{"formula": "CuMg3Y", "sg": "Cmmm", "xc": "DFT (r2SCAN)", "hyperbolic window width [eV]": 0.00, "mean imaginary dielectric constant ε₂ due to interband transitions at wavelengths of 800 to 2500 nm": 47}
{"formula": "Zr2TiInO", "sg": "P4/mmm", "xc": "DFT (r2SCAN)", "hyperbolic window width [eV]": 0.00, "mean imaginary dielectric constant ε₂ due to interband transitions at wavelengths of 800 to 2500 nm": 36}
{"formula": "Ag3Ca2Ge", "sg": "Fmmm", "xc": "DFT (r2SCAN)", "hyperbolic window width [eV]": 0.00, "mean imaginary dielectric constant ε₂ due to interband transitions at wavelengths of 800 to 2500 nm": 35}
{"formula": "Nb3TiMg4N8", "sg": "R-3m", "xc": "DFT (r2SCAN)", "hyperbolic window width [eV]": 0.56, "mean imaginary dielectric constant ε₂ due to interband transitions at wavelengths of 800 to 2500 nm": 0.93}
{"formula": "CuNi2FeN", "sg": "P4/mmm", "xc": "DFT (r2SCAN)", "hyperbolic window width [eV]": 0.00, "mean imaginary dielectric constant ε₂ due to interband transitions at wavelengths of 800 to 2500 nm": 35}
{"formula": "AuLaGe3", "sg": "I4mm", "xc": "DFT (r2SCAN)", "hyperbolic window width [eV]": 0.00, "mean imaginary dielectric constant ε₂ due to interband transitions at wavelengths of 800 to 2500 nm": 36}
{"formula": "YNi3AlB", "sg": "P6/mmm", "xc": "DFT (r2SCAN)", "hyperbolic window width [eV]": 0.00, "mean imaginary dielectric constant ε₂ due to interband transitions at wavelengths of 800 to 2500 nm": 24}
{"formula": "La3Au2Ga9", "sg": "Immm", "xc": "DFT (r2SCAN)", "hyperbolic window width [eV]": 0.00, "mean imaginary dielectric constant ε₂ due to interband transitions at wavelengths of 800 to 2500 nm": 41}
{"formula": "Hf4AuN2S", "sg": "P-6m2", "xc": "DFT (r2SCAN)", "hyperbolic window width [eV]": 0.00, "mean imaginary dielectric constant ε₂ due to interband transitions at wavelengths of 800 to 2500 nm": 42}
{"formula": "AuNb4C3", "sg": "P63/mmc", "xc": "DFT (r2SCAN)", "hyperbolic window width [eV]": 0.00, "mean imaginary dielectric constant ε₂ due to interband transitions at wavelengths of 800 to 2500 nm": 42}
{"formula": "ZnAg4", "sg": "R-3m", "xc": "DFT (r2SCAN)", "hyperbolic window width [eV]": 0.00, "mean imaginary dielectric constant ε₂ due to interband transitions at wavelengths of 800 to 2500 nm": 20}
{"formula": "NiSrAsH", "sg": "P4/nmm", "xc": "DFT (r2SCAN)", "hyperbolic window width [eV]": 0.82, "mean imaginary dielectric constant ε₂ due to interband transitions at wavelengths of 800 to 2500 nm": 2.0}
{"formula": "Ca8Mg2Au", "sg": "C2/m", "xc": "DFT (r2SCAN)", "hyperbolic window width [eV]": 0.00, "mean imaginary dielectric constant ε₂ due to interband transitions at wavelengths of 800 to 2500 nm": 27}
{"formula": "In4Mg9", "sg": "I4/m", "xc": "DFT (r2SCAN)", "hyperbolic window width [eV]": 0.00, "mean imaginary dielectric constant ε₂ due to interband transitions at wavelengths of 800 to 2500 nm": 70}
{"formula": "Sc8C3OS4", "sg": "R-3m", "xc": "DFT (r2SCAN)", "hyperbolic window width [eV]": 0.00, "mean imaginary dielectric constant ε₂ due to interband transitions at wavelengths of 800 to 2500 nm": 1.3}
{"formula": "MgAgInSn", "sg": "Cm", "xc": "DFT (r2SCAN)", "hyperbolic window width [eV]": 0.00, "mean imaginary dielectric constant ε₂ due to interband transitions at wavelengths of 800 to 2500 nm": 45}
{"formula": "W5Nb6Ta", "sg": "Immm", "xc": "DFT (r2SCAN)", "hyperbolic window width [eV]": 0.00, "mean imaginary dielectric constant ε₂ due to interband transitions at wavelengths of 800 to 2500 nm": 24}
{"formula": "Sc2SeS", "sg": "P63/mmc", "xc": "DFT (r2SCAN)", "hyperbolic window width [eV]": 0.00, "mean imaginary dielectric constant ε₂ due to interband transitions at wavelengths of 800 to 2500 nm": 32}
{"formula": "Ga2Au7Ca2", "sg": "C2/m", "xc": "DFT (r2SCAN)", "hyperbolic window width [eV]": 0.00, "mean imaginary dielectric constant ε₂ due to interband transitions at wavelengths of 800 to 2500 nm": 43}
{"formula": "Ga2Pt4MgSc", "sg": "P4/mmm", "xc": "DFT (r2SCAN)", "hyperbolic window width [eV]": 0.00, "mean imaginary dielectric constant ε₂ due to interband transitions at wavelengths of 800 to 2500 nm": 25}
{"formula": "Bi2Pd5Ca", "sg": "Immm", "xc": "DFT (r2SCAN)", "hyperbolic window width [eV]": 0.00, "mean imaginary dielectric constant ε₂ due to interband transitions at wavelengths of 800 to 2500 nm": 39}
{"formula": "NiFeP", "sg": "P4/nmm", "xc": "DFT (r2SCAN)", "hyperbolic window width [eV]": 0.00, "mean imaginary dielectric constant ε₂ due to interband transitions at wavelengths of 800 to 2500 nm": 37}
{"formula": "Zn6Sr5Ba", "sg": "Cmmm", "xc": "DFT (r2SCAN)", "hyperbolic window width [eV]": 0.00, "mean imaginary dielectric constant ε₂ due to interband transitions at wavelengths of 800 to 2500 nm": 28}
{"formula": "In4AuPd3Ba2", "sg": "P-4m2", "xc": "DFT (r2SCAN)", "hyperbolic window width [eV]": 0.00, "mean imaginary dielectric constant ε₂ due to interband transitions at wavelengths of 800 to 2500 nm": 37}